Simulation summary

According to r2SCAN, ScHoS3 (Pnma, #62) has a highest lattice vibrational frequency of 404 1/cm, a highest LO phonon frequency at Γ of 404 1/cm, an average phonon frequency of 205 1/cm, a Debye temperature from the mean phonon frequency of 393 K, a largest phonon band gap of 0 1/cm and a vibrational energy at 0 K of 38.1 meV/atom.

At the r2SCAN level, Os2TbSi2 (I4/mmm, #139) shows an imaginary part of the dielectric constant due to interband transitions at 3 eV of 11 and an imaginary part of the dielectric constant due to interband transitions at 5 eV of 11.

According to PET-OMAD-S (machine-learned potential), ordered Hf0.75Zr0.25Ru (C2/m, #12) has an average volume per atom of 16.6 Å³/atom.

At the r²SCAN+rVV10 level, IrBiO3 (P6322, #182) shows a volumetric mass density of 10.70 g/cm3, an E_hull (compound itself excluded from the hull) of 273 meV/atom and a cohesive energy Ec of 4.59 eV atom⁻¹.

At the r2SCAN level, Pd3Ag2Sb2 (R-3m) shows a resistivity × MFP, worst axis of 76.9 ×10⁻¹⁶ Ω m².

At the r²SCAN+rVV10 level, the hexagonal Ta3AlC2(0001)/cubic gallium nitride (111)A interface (remark: this method failed a lab check: work of separation) shows an interfacial work of separation of 4.57 J/m^2.

According to r2SCAN, Ga2Cu2TeS3 (C2, #5) has a C46 of -0.3 GPa.

At the vdW-DF2 level, a (10-10) slab of Hf2Si (dihafnium silicide) (P-62m, #189) (18.8 Å film) shows a DOS within ~0.2 eV of EF of 0.691 states/eV per atom.

According to r2SCAN, ordered Hf1.5Ti0.5Ru (P4/mmm, #123) has a net magnetic moment μ of 0.00 μB/atom.

According to r2SCAN, Cr4GaAgS8 (F-43m, #216) has a mean-field estimate of the ordering temperature of 251 K, a Curie-Weiss temperature θCW of 214 K, a spin wave (SW) bandwidth WSW of 61 meV and a spin-wave velocity along the fastest direction of 2.4 km/s.

According to r2SCAN, Ga5IrNi4 (P4/mmm, #123) has a Ni-3d N(EF) per eV per Ni atom of 0.50, an Ir-5d N(EF) per eV per Ir atom of 0.33, a Ga-4s N(EF) per eV per Ga atom of 0.045 and a Ga-4p N(EF) per eV per Ga atom of 0.21.

According to r²SCAN+U, Fe4LuBaO7 (P21, #4) has a band-gap shift per unit pressure of -14.4 meV/GPa, a computed ∂Eg/∂(ln V) of 1.71 eV, a logarithmic derivative of the magnetic moment with respect to volume of 0.12 and a B of 119 GPa.

At the r2SCAN level, a (110) slab of Ni9Sr2Ge (Cmmm, #65) shows a surface energy σ of 1.45 J/m^2.

As measured, LiCl (Fm-3m) has an electronic permittivity of 2.75 (optical). At the LDA level, B1 lithium chloride shows an optical dielectric constant of 3.18.

At the r2SCAN level, In3CuLa6 (Pnnm, #58) shows a principal EFG component Vzz at the Cu site of 13.0 ×10²¹ V/m², a Cu-site field-gradient asymmetry parameter of 0.01, an abs(CQ) for Cu of 69.4 MHz and a highest Cu NQR frequency of 34.7 MHz.

According to r²SCAN+rVV10, InLaSr2N (P4/mmm, #123) has a principal EFG component Vzz at the N site of -4.08 ×10²¹ V/m², a N-site field-gradient asymmetry parameter of 0.00, an abs(CQ) for N of 2.02 MHz and a highest N NQR frequency of 1.51 MHz.